alpha-Al$_{2}$O$_{3}$ in No. 167, O vacancy defect (v$_{O}$)
functional: r²SCAN with HSE06 band edges
free-to-bound emission linewidth at room temperature (hole capture in charge state 0): 0.88 eV

In$_{2}$MoO$_{6}$ in No. 136, In interstitial (In$_{i}$)
functional: r²SCAN with HSE06 band edges
remark: further charges may be stable
free-to-bound emission linewidth at room temperature (hole capture in charge state +2): 0.54 eV

In(SeO$_{3}$)(OH) in No. 2, H vacancy defect (v$_{H}$), site 2i at 0.16 0.24 0.39
functional: r²SCAN with HSE06 band edges
emission linewidth at room temperature for electron capture by the 0 charge state: 0.70 eV

BaTi$_{4}$O$_{9}$ in No. 59, O vacancy defect (v$_{O}$), site 4e at 0.25 0.6 0.94
functional: r²SCAN with HSE06 band edges
remark: further charges may be stable
free-to-bound emission linewidth at room temperature (hole capture in charge state +1): 0.69 eV

Ba$_{2}$NdSbO$_{6}$ in No. 148, Si substituting for Sb (Si$_{Sb}$)
functional: r²SCAN with HSE06 band edges
remark: further charges may be stable
emission linewidth at room temperature for electron capture by the 0 charge state: 0.70 eV

Cd$_{2}$ZnSe$_{3}$ in No. 44, Fe substituting for Zn (Fe$_{Zn}$)
functional: r²SCAN+rVV10 with HSE06 band edges
emission linewidth at room temperature for electron capture by the +1 charge state: 0.25 eV

ZnAlON in No. 26, Ni substituting for Zn (Ni$_{Zn}$)
functional: r²SCAN with HSE06 band edges
remark: further charges may be stable
emission linewidth at room temperature for electron capture by the +1 charge state: 0.52 eV

InGaO$_{3}$ in No. 148, Ga on the In site (Ga$_{In}$)
functional: r²SCAN with HSE06 band edges
emission linewidth at room temperature for electron capture by the +1 charge state: 0.68 eV

podlesnoite (BaCa$_{2}$(CO$_{3}$)$_{2}$F$_{2}$), O vacancy defect (v$_{O}$), site 16h at 0.2 0.16 0.13
functional: r²SCAN with HSE06 band edges
remark: further charges may be stable
emission linewidth at room temperature for electron capture by the +1 charge state: 1.07 eV

chalcopyrite CuBSe$_{2}$, Se vacancy defect (v$_{Se}$)
functional: r²SCAN with HSE06 band edges
remark: further charges may be stable
emission linewidth at room temperature for electron capture by the 0 charge state: 0.25 eV

Ba$_{3}$SrZn$_{2}$W$_{2}$O$_{12}$ in No. 160, La substituting for Ba (La$_{Ba}$), site 3a at 0 0 0.5
functional: r²SCAN with HSE06 band edges
remark: further charges may be stable
free-to-bound emission linewidth at room temperature (hole capture in charge state 0): 0.66 eV

AlTaO4 in I41md, Ti on Ta's site
functional: r²SCAN with HSE06 band edges
remark: further charges may be stable
emission linewidth at room temperature for electron capture by the 0 charge state: 0.77 eV

LiGaSi2O6 in C2/c, Sn on Ga's site
functional: r²SCAN with HSE06 band edges
remark: The perfect crystal gains by a distortion that a defect or a carrier set off in another calculation, so it is probably unstable at 0 K, and these numbers are for the undistorted form
free-to-bound emission linewidth at room temperature (hole capture in charge state -1): 0.82 eV

CsErCdTe3 in Cmcm, Fe on Er's site
functional: r²SCAN+rVV10 with HSE06 band edges
emission linewidth at room temperature for electron capture by the 0 charge state: 0.27 eV

Mg$_{3}$Se$_{2}$S in No. 9, F substituting for S (F$_{S}$)
functional: r²SCAN+rVV10 with HSE06 band edges
free-to-bound emission linewidth at room temperature (hole capture in charge state 0): 0.52 eV

4H-SiC in P63mc, Ga on C's site, site 2b at 1/3 2/3 0.44
functional: r²SCAN with HSE06 band edges
remark: further charges may be stable
free-to-bound emission linewidth at room temperature (hole capture in charge state -1): 0.41 eV